We ran PET-OMat-S (machine-learned potential) on W3Si2 (space group P4/mbm) and found that its cell volume is 145.6 Å³ and its number of formula units Z is 2. When Li2FeP2S6 (space group P312) is calculated with MACE-MPA-0 (machine-learned potential), the volume of the unit cell is 210.4 Å³, the number of atoms in the cell is 11 and the volume per atom is 19.13 Å³. We ran r2SCAN on the tantalum tungsten nitride TaWN2 (space group P-6m2) and found that its conventional cell volume is 42.10 Å³, its number of atoms in the cell is 4 and its volume per atom is 10.52 Å³. We ran r2SCAN+U on AgMnVO4 (space group Pnma) and found that its unit cell volume is 350.6 Å³ and its number of atoms in the cell is 28. We ran r2SCAN on intermetallic La3Pt4 (space group R-3) and found that its unit-cell volume (hexagonal axes) is 978.6 Å³ and its number of formula units Z is 6. When L12 NbZn3 (space group Pm-3m) is calculated with r2SCAN, the unit cell volume is 59.36 Å³ and the number of atoms in the cell is 4. We ran HSE06+D3 on the palladium chloride PdCl2 (space group C2/m) and found that its unit cell volume (6 atoms) is 139.1 Å³. When matlockite (PbClF) (space group P4/nmm) is calculated with r2SCAN+rVV10, the unit cell volume (6 atoms) is 120.1 Å³ and the volume per atom is 20.01 Å³. When MgSO4 (space group Pnma) is calculated with PBE0, the unit-cell volume (Z = 4) is 276.0 Å³. When GeSi (space group P21) is calculated with r2SCAN, the cell volume is 682.2 Å³, the number of atoms in the cell is 32 and the volume per atom is 21.32 Å³. We ran LDA on intermetallic RuAl3 (space group Pm-3n) and found that its conventional cell volume is 112.8 Å³ and its number of atoms in the cell is 8. We ran r2SCAN on intermetallic Mg4Sc4ZnNi (space group Cmmm) and found that its unit cell volume (Z = 2) is 413.8 Å³ and its volume per atom is 20.69 Å³. When the cobalt nickel cadmium carbide Co3Ni3Cd2C2 (space group P4mm) is calculated with LDA, the cell volume V (Z = 1) is 106.3 Å³. We ran GFN1-xTB (tight binding) on rock-salt TiC (space group Fm-3m) and found that its unit cell volume is 78.40 Å³, its number of formula units Z is 4 and its volume per atom is 9.799 Å³. We ran r2SCAN+rVV10 on Li4TiSe4 (space group Pnma) and found that its cell volume V is 784.4 Å³ and its number of atoms in the cell is 36. When the calcium neptunium chloride CaNpCl6 (space group C2/m) is calculated with r2SCAN+rVV10, the cell volume is 464.6 Å³ and the number of atoms in the cell is 16. When antifluorite Rb2Se is calculated with PBE, the conventional cell volume (Z = 4) is 541.0 Å³. When the titanium molybdenum antimonide Ti2MoSb (space group P4/mmm) is calculated with optB88-vdW, the unit cell volume (Z = 1) is 70.56 Å³. When AlRu7 (space group Fm-3m) is calculated with PET-OMat-S (machine-learned potential), the volume of the conventional unit cell is 444.8 Å³ and the number of formula units Z is 4. We ran r2SCAN on Rb2SeCl4Br2 (space group I4/mmm) and found that its conventional cell volume (Z = 2) is 543.3 Å³. When H4CoO2Br2 (space group C2/m) is calculated with MACE-MPA-0 (machine-learned potential) (remark: doubtful: the cells may differ in a second way, such as a distortion that only some of them made, so their differences needn't come from the stated change), the volume of the unit cell is 288.7 Å³, the number of formula units Z is 2 and the volume per atom is 16.04 Å³. When the magnesium copper titanium oxide MgCu2TiO4 (space group P-6m2) is calculated with rigid-ion Morse (force field), the volume of the conventional unit cell is 81.59 Å³ and the number of atoms in the cell is 8. We ran SevenNet-l3i5+D3(BJ) (machine-learned potential) on the silver copper iodide AgCuI2 (space group P3m1) and found that its unit cell volume (Z = 1) is 120.6 Å³ and its volume per atom is 30.15 Å³. When AlB2-type MgB2 (space group P6/mmm) is calculated with CHGNet 0.3.0 (machine-learned potential), the cell volume V is 28.83 Å³, the number of atoms in the cell is 3 and the volume per atom is 9.610 Å³. We ran r2SCAN+D3(BJ) on Sn4S4SeTe3 (space group P3m1) and found that its cell volume is 322.2 Å³ and its number of atoms in the cell is 12. When intermetallic WIr3 (space group Pm-3m) is calculated with PBEsol, the unit cell volume is 57.33 Å³, the number of formula units Z is 1 and the volume per atom is 14.33 Å³. We ran PBEsol on CoRuNiSi6 (space group P3m1) and found that its volume of the unit cell is 120.4 Å³ and its number of formula units Z is 1. We ran HSE06 on Co3IrGeSi3 (space group R3) and found that its cell volume (hexagonal axes) is 275.8 Å³ and its number of formula units Z is 3. We ran PBEsol on CrW3Cu4Al4 (space group I4mm) and found that its unit cell volume (24 atoms) is 326.3 Å³ and its volume per atom is 13.59 Å³. We ran r2SCAN on La6Ac2O10NF (space group Pm) and found that its volume of the unit cell is 342.2 Å³ and its number of formula units Z is 1. We ran r2SCAN on the nickel manganese tantalum oxide Ni2MnTaO6 (space group R3) and found that its unit cell volume (hexagonal axes, 30 atoms) is 309.1 Å³ and its volume per atom is 10.30 Å³. When Li8TiO6 (space group R-3) is calculated with PBEsol, the volume of the unit cell (hexagonal axes, 45 atoms) is 368.7 Å³ and the volume per atom is 8.194 Å³.